DFT results

| formula | space group | functional | remark | result |
|---|---|---|---|---|
| rutile MnF2 | P42/mnm | LAK | in its own antiferromagnetic order | magnetic moment 0.00 μB/formula unit |
| tetragonal Mg4Ni | I4/m, No. 87 | revTPSS | - | net magnetic moment 0.00 μB per formula unit |
| NiRe2O8 | P-3m1 | SCAN+rVV10 | - | net moment per formula unit 2.00 μB |
| monoclinic CaVSiO5 | P2_1/c, No. 14 | r2SCAN | - | magnetic moment 0.00 μB per formula unit |
| calcite-type MnCO3 | - | PBE+D3 | D3 may have made this false; in its own antiferromagnetic order | net magnetic moment 0.00 μB per formula unit |
| fergusonite SmNbO4 | - | PBEsol | other calculations of this phase find no net moment | magnetic moment 5.00 μB per formula unit |
| Ag3CuBr4 | Pm-3m | r2SCAN+rVV10 | - | magnetic moment 0.00 μB per formula unit |
| hexagonal Ba3Mn2MoO9 | P6_3/mmc, No. 194 | r2SCAN | another spin order may be lower | magnetic moment 8.00 μB per formula unit |
| TiSi2C2Sn | P3m1 | rev-vdW-DF2 | - | net moment 0.27 μB/formula unit |
| cubic CuI | F-43m, No. 216 | r2SCAN+rVV10 | - | magnetic moment 0.00 μB/formula unit |
| hexagonal MnS | P6_3/mmc, No. 194 | PW91 | not the ground state | total spin moment 2.16 μB/formula unit |
| rhombohedral Ti8Ga2C4Sb3 | R3m, No. 160 | r2SCAN | the magnetic order is undecided | magnetic moment per formula unit 0.7 μB |
| monoclinic CrAsTe3 | P2_1/m, No. 11 | r2SCAN+rVV10 | - | total spin moment per formula unit 0.00 μB |
| monoclinic LiGeTaO5 | C2/c, No. 15 | r2SCAN | - | magnetic moment per formula unit 0.00 μB |
| CsSrBi | P4/nmm | r2SCAN+rVV10 | - | magnetic moment 0.00 μB per formula unit |
| hexagonal Ba4Ca8H21F3 | P-62m, No. 189 | r2SCAN | - | total spin moment 0.00 μB/formula unit |